Calculated properties

Formula  Symmetry  Theory  Unit cell volume (24 atoms) [Å³]
orthorhombic Bi₂TaSbO₈  Cmmm, #65  MACE-MPA-0 (machine-learned potential)  351.8